When the (001) facet of orthorhombic ZnO (space group Pnma) (7.8 Å thick film) is calculated with HSE06 hybrid DFT, the E_vac − E_CBM is 3.2 eV. Experiment gives ZnO (P63mc) a surface electron affinity of 4.2 eV (approximate value).
We ran HSE06 hybrid DFT on the (110) facet of orthorhombic Ta2Ni3S8 (space group Pbam) (terminated by Ni over S, S and Ta, from the bulk band edges) and found that its E_vac − E_CBM is 5.0 eV.
When the (110) facet of orthorhombic Ce4NS3Cl3 (space group Cmc21) (terminated by S over 2 Cl, from the bulk band edges) is calculated with r2SCAN meta-GGA, the E_vac − E_CBM is 3.7 eV.
We ran HSE06 hybrid DFT on the (11-20) surface of Zn5TeSe4 (space group R3m) (ending in Zn5TeSe4 over Zn5TeSe4, from the bulk band edges) and found that its E_vac − E_CBM is 3.9 eV.
We ran HSE06 hybrid DFT on the (312) surface of Cu2MgIn2S5 (space group Cm) (ending in Cu2MgIn2S5 over Cu2MgIn2S5, from the bulk band edges) and found that its E_vac − E_CBM is 4.5 eV.
We ran HSE06 hybrid DFT on the (110) facet of orthorhombic Cu2MnGeS4 (terminated by MnS over CuS, from the bulk band edges) and found that its E_vac − E_CBM is 3.6 eV.
When the (100) facet of tetragonal Cd5S4Te (space group I-4m2) (6.3 Å thick film) is calculated with r2SCAN meta-GGA, the E_vac − E_CBM is 4.0 eV.
We ran HSE06 hybrid DFT on the (101) facet of tetragonal Zr2Ni2GaBi (space group I-42d) (terminated by Ni over ZrBi, Ni and ZrGa, from the bulk band edges) and found that its E_vac − E_CBM is 3.7 eV.
When the (010) facet of orthorhombic Eu(BH4)2 (space group Pbcn) (terminated by 2 H over Eu, from the bulk band edges) is calculated with r2SCAN meta-GGA, the E_vac − E_CBM is 1.8 eV.
We ran r2SCAN meta-GGA on the (101) facet of tetragonal ZnGa2SiAs4 (space group I-42m) (terminated by a half layer of Zn over As, from the bulk band edges) and found that its E_vac − E_CBM is 3.7 eV.
When the (331) facet of antifluorite K2Te (terminated by K over Te, from the bulk band edges) is calculated with r²SCAN+rVV10, the E_vac − E_CBM is 1.7 eV.
When the (001) facet of triclinic La4Cu6MnS10 (space group P-1) (terminated by a half layer of S over Cu, from the bulk band edges) is calculated with r2SCAN meta-GGA, the E_vac − E_CBM is 3.4 eV.